Computed values

Formula & Space group & Theory & Raman shift of the strongest line [1/cm] & Percent of the area under the Raman spectrum due to the strongest band & Raman efficiency of the strongest peak [×10⁻⁹ per cm per sr] & sum of the scattering efficiencies of all Raman lines [×10⁻⁹ per cm per sr] & Average high-frequency dielectric constant ε_∞ \\
\hline
tetragonal WOF₄ (tungsten oxytetrafluoride) & I4, #79 & r2SCAN+rVV10 and r2SCAN & 895 & 50 & 230 & 470 & 2.67 \\
monoclinic SnHf₃O₈ & P2, #3 & r2SCAN meta-GGA & 426 & 12 & 50 & 420 & 4.32 \\
trigonal SrAs₂O₆ & P3̄1m, #162 & r2SCAN meta-GGA & 746 & 81 & 210 & 260 & 3.26 \\
orthorhombic ZnTa₂O₆ (zinc tantalate) & Imm2, #44 & r2SCAN meta-GGA & 287 & 14 & 160 & 1100 & 5.10 \\